Simulation summary

[r2SCAN] Lu1 O2 P2 Y1 Zn2 in #10: volume of the conventional unit cell (Z = 2) = 257.8 Å³
[SevenNet-l3i5 (machine-learned potential)] In1 O7 Sc1 Si2 in #5: volume of the conventional unit cell (22 atoms) = 267.1 Å³, volume per atom = 12.14 Å³
[SevenNet-0 (machine-learned potential)] Ir3Cd7 in Im-3m: volume of the conventional unit cell = 847.7 Å³, number of atoms in the cell = 40
[r²SCAN+SOC] Mg2 S4 Se1 Zn3 in #160: volume of the conventional unit cell (hexagonal axes) = 643.0 Å³, number of formula units Z = 3
[PET-OMAD-S (machine-learned potential)] Hg1 Pb2 Te6 Zn3 in #12: volume of the conventional unit cell (24 atoms) = 638.9 Å³
[r2SCAN] Al2 In3 Sb5 in #44: volume of the conventional unit cell = 655.7 Å³, number of formula units Z = 2
[revPBE] beta-titanium: volume of the conventional unit cell (2 atoms) = 35.17 Å³
[r2SCAN] Al1 H1 Pu1 Si1 in #187: volume of the conventional unit cell = 62.64 Å³, number of formula units Z = 1